Simulation summary

WSiC2 (space group P3m1, #156) by DFT-PBEsol → volume of the conventional unit cell (Z = 1) 46.20 Å³, volume per atom 11.55 Å³
MgZrSnO4 (space group I4/mmm, #139) by r2SCAN+rVV10 → volume of the conventional unit cell 394.0 Å³, number of formula units Z 4
CeCu2Si2 (space group I4/mmm, #139) by optB88-vdW → unit cell volume (Z = 2) 165.6 Å³, volume per atom 16.56 Å³
SrSc2O4 (space group P21/m) by DFT (r2SCAN) → volume of the conventional unit cell (Z = 2) 201.7 Å³, volume per atom 14.41 Å³